CaLa2Ga3 [P4/mmm] by r²SCAN -> 450 nm reflectance 60 %, 550 nm reflectance 66 %, 633 nm reflectance 65 %, 650 nm reflectance 64 %
NiCoFeO₄ [Imma, no. 74] by r2SCAN+U -> phonon cutoff frequency 721 cm^-1, highest zone-center longitudinal optical phonon frequency 721 cm^-1, arithmetic mean of the phonon frequencies 395 cm^-1, Debye temp. (from avg. phonon frequency) 757 K, maximum phonon gap 0 cm^-1, zero-point energy correction 73.4 meV/atom
NaMnVO₄ [Pnma, no. 62] by r2SCAN+U -> elastic shear modulus 37 GPa, elastic modulus (E) 96 GPa
RhBi₃ [Pnma, no. 62] by r2SCAN+rVV10 -> L* 80, CIELAB a* -1, CIELAB b* (+ yellow, − blue) 1, C* value in CIELAB color space 1
A15 V₃Co by r²SCAN -> V/N 12.3 Å³ per atom
Ca₂CuRuO₆ [C2, no. 5] by r²SCAN -> Curie transition temperature 201 K, width of the magnon spectrum 125 meV
cubic Laves phase TaBe₂ by r²SCAN -> d_NN(Be–Be) 2.30 Å, distance between the nearest tantalum and beryllium atoms 2.70 Å
CsInMo₂O₈ [P-3m1, no. 164] by HSE06 -> computed minimum direct energy gap 5.75 eV, computed E_gap with SO coupling 5.75 eV
AlB₄As₃P₂ [Fmm2, no. 42] by rev-vdW-DF2 -> density of electronic states g(E) within roughly 0.2 eV on either side of the Fermi level 0.087 states/eV per atom
Sn2OClF [Cmme] by r²SCAN -> effective mass of holes in the b direction 0.61 m_e, a-axis hole mass m_h,a 3.5 m_e, hole effective mass along c 7.5 m_e
CuPd(110) in contact with Ca-terminated CaZrO₃(010) by r2SCAN+rVV10 (remark: this method failed a lab check: a work of adhesion's change between two substrates) -> interface separation energy 1.18 J/m^2, work of adhesion W_ad (at most 2γ_metal) 1.18 J/m^2, θ_c 113 degrees
MgBe₂P₂ [P-3m1, no. 164] by r²SCAN -> lowest zone-center optical phonon frequency (negative if imaginary) 172.4 cm^-1, average κ_L at 300 K 13.77 W/m-K, phonon thermal conductivity perpendicular to the c-axis at 300 K 15.05 W/m-K, phonon thermal conductivity along the c-axis at 300 K 11.20 W/m-K, average κ_L at 300 K (isotopically pure) 14.20 W/m-K